According to optPBE-vdW, zinc-blende HgTe has a volume of the conventional unit cell (8 atoms) of 299.4 Å³ and a volume per atom of 37.43 Å³.
According to r2SCAN+SOC, In3Sc2YSe6 (C2/m) has a volume of the conventional unit cell of 636.3 Å³ and a number of atoms in the cell of 24.
At the r²SCAN level, Cu2HgGeS4 (Fmm2) shows a volume of the conventional unit cell (32 atoms) of 636.9 Å³ and a volume per atom of 19.90 Å³.
According to PBEsol+D3(BJ), SnIn2ZnO6 (P-6m2) has a volume of the conventional unit cell (10 atoms) of 125.5 Å³.
At the r²SCAN level, B2 PbSe shows a volume of the conventional unit cell (2 atoms) of 53.36 Å³.
According to PET-OMat-S+D3(BJ) (machine-learned potential), HgSbS2Cl (Pnma) has a volume of the conventional unit cell (Z = 4) of 470.0 Å³ and a volume per atom of 23.50 Å³.
According to r²SCAN, RhBi2 (C2/m) has a volume of the conventional unit cell of 149.6 Å³ and a number of formula units Z of 2.
According to r²SCAN, InAsTe3 (R3m) has a volume of the conventional unit cell (hexagonal axes, Z = 3) of 508.4 Å³.
According to r2SCAN+rVV10, InMo3Te3 (P63/m) has a volume of the conventional unit cell of 354.8 Å³ and a number of formula units Z of 2.
At the r2SCAN+rVV10 level, beta-Bi2Pd shows a volume of the conventional unit cell (Z = 2) of 147.7 Å³ and a volume per atom of 24.61 Å³.
At the MS-PBEl level, In3AsS2 (Immm) shows a volume of the conventional unit cell of 274.3 Å³, a number of atoms in the cell of 12 and a volume per atom of 22.86 Å³.
According to PET-MAD-S 1.6 (machine-learned potential), Ga2Au4Y3 (C2/m) has a volume of the conventional unit cell of 377.1 Å³ and a number of formula units Z of 2.
At the r²SCAN level, In5AsSb4 (Imm2) shows a volume of the conventional unit cell of 676.3 Å³ and a number of formula units Z of 2.
According to optB88-vdW, HgTlCl3 (Pnma) has a volume of the conventional unit cell of 556.6 Å³ and a number of atoms in the cell of 20.
At the r²SCAN level, ZnNiSi6N6 (Fm-3m) shows a volume of the conventional unit cell of 1599 Å³, a number of formula units Z of 4 and a volume per atom of 28.55 Å³.
At the r²SCAN level, Y3CeNa4S8 (R-3m) shows a volume of the conventional unit cell (hexagonal axes, 48 atoms) of 1115 Å³ and a volume per atom of 23.22 Å³.
According to r²SCAN, NaSbO3 (Cmcm) has a volume of the conventional unit cell (Z = 4) of 235.6 Å³ and a volume per atom of 11.78 Å³.
At the PBEsol level, Pt8Ru (I4/mmm) (remark: doubtful: the cells may be in different spin or electronic states, so their differences needn't come from the stated change) shows a volume of the conventional unit cell (18 atoms) of 266.9 Å³ and a volume per atom of 14.83 Å³.
At the LDA level, Al3Hg (P-6m2) shows a volume of the conventional unit cell of 69.89 Å³ and a number of formula units Z of 1.
According to r²SCAN, Sc2TeO6 (P321) has a volume of the conventional unit cell (Z = 3) of 319.7 Å³.
According to SCAN, IrRuSi2 (P4/mmm) has a volume of the conventional unit cell of 50.06 Å³ and a number of formula units Z of 1.
At the PBE level, NiRuGeSi (Pm) shows a volume of the conventional unit cell (8 atoms) of 109.4 Å³.
According to PBEsol, Ta2Ti3WRu6 (Immm) has a volume of the conventional unit cell (Z = 2) of 353.3 Å³ and a volume per atom of 14.72 Å³.
At the PET-OMat-S (machine-learned potential) level, YMg2N (R-3m) shows a volume of the conventional unit cell (hexagonal axes, 12 atoms) of 233.0 Å³.
At the r²SCAN level, AgMgP (P4/nmm) shows a volume of the conventional unit cell of 106.0 Å³ and a number of atoms in the cell of 6.
According to r²SCAN, LiNbN2 (Pnma) has a volume of the conventional unit cell (16 atoms) of 188.8 Å³.
At the r2SCAN+rVV10 level, ZrCu2Si2 (I4/mmm) shows a volume of the conventional unit cell of 141.4 Å³ and a number of atoms in the cell of 10.
According to PET-MAD-S 1.6 (machine-learned potential), cubic antiperovskite Na3OCl has a volume of the conventional unit cell of 88.68 Å³ and a number of formula units Z of 1.
At the r2SCAN+rVV10 level, InCo2Zr2 (P4/mbm) shows a volume of the conventional unit cell of 172.3 Å³, a number of formula units Z of 2 and a volume per atom of 17.23 Å³.
At the r²SCAN level, BiPt3Fe2 (I4/mmm) shows a volume of the conventional unit cell (Z = 4) of 425.5 Å³.
According to r2SCAN+rVV10, PdBaAs (I41md) has a volume of the conventional unit cell of 304.6 Å³ and a number of formula units Z of 4.
At the r2SCAN+U level, Cr8O11 (P2) shows a volume of the conventional unit cell of 192.8 Å³ and a number of formula units Z of 1.